Computed values

DFT-r2SCAN gives Rb$_{2}$Mg$_{5}$Pb$_{3}$ intermetallic (space group I4/mmm, tetragonal) a DOS at the Fermi level of 0.38 per eV per atom.
DFT-r2SCAN gives YMg11Pd (space group C2/m) a DOS at the Fermi level of 0.51 per eV per atom.